First-principles data

YTe3 (space group Cmcm, orthorhombic)
functional: r2SCAN+rVV10
unit cell volume (16 atoms): 479.8 Å³

Be4CsP3 (space group P4/mmm, tetragonal)
functional: WC
volume of the unit cell: 133.3 Å³
number of formula units Z: 1
volume per atom: 16.66 Å³

CrFeO3 (space group R-3, rhombohedral)
functional: r²SCAN
volume of the unit cell (hexagonal axes, Z = 6): 295.2 Å³
volume per atom: 9.840 Å³

Ag2InAu2Sb (space group P-4m2, tetragonal)
functional: PET-OMAD-S (machine-learned potential)
volume of the conventional unit cell (Z = 1): 131.0 Å³

Li3TlTe2Se (space group P4/mmm)
functional: PET-MAD-S 1.6 (machine-learned potential)
unit-cell volume (7 atoms): 201.5 Å³

NiGe3 (space group P-3m1)
functional: r²SCAN
unit cell volume: 1456 Å³
number of atoms in the cell: 80

zircon-type LuVO4 (space group I41/amd)
functional: r2SCAN+D3(BJ)-ATM+SOC
cell volume V (24 atoms): 303.8 Å³

ZnSr4S5 (space group I4/mmm, tetragonal)
functional: WC
unit cell volume (Z = 2): 499.0 Å³

SnSSe (space group P6_3mc, hexagonal)
functional: DFT-LDA
conventional cell volume (6 atoms): 132.8 Å³
volume per atom: 22.13 Å³

rocksalt CsF
functional: GGA-PBEsol
volume of the conventional unit cell (8 atoms): 211.4 Å³

VSrAs2 (space group I4/mmm, tetragonal)
functional: GGA-PBEsol
cell volume V (Z = 4): 334.1 Å³

B2 TiZn (space group Pm-3m)
functional: GGA-PBEsol
conventional cell volume (2 atoms): 29.79 Å³